Calculated properties

Task: estimate the r²SCAN result for SrY2Ni4Ga2 (space group C2/m).
Answer: unit cell volume 333.9 Å³ and number of formula units Z 2